{"formula": "Zr4MoGe3", "sg": "I4/mcm", "xc": "BEEF-vdW", "unit cell volume (32 atoms) [Å³]": 597.7}
{"formula": "Cs2LiAsO3", "sg": "P21/m", "xc": "r2SCAN", "unit-cell volume (Z = 2) [Å³]": 308.7}
{"formula": "TaRhCu2Ni2", "sg": "Imm2", "xc": "PET-OMat-S (machine-learned potential)", "conventional cell volume (Z = 2) [Å³]": 150.4}
{"formula": "perovskite ErGaO3", "xc": "r2SCAN", "unit-cell volume [Å³]": 215.0, "number of formula units Z": 4}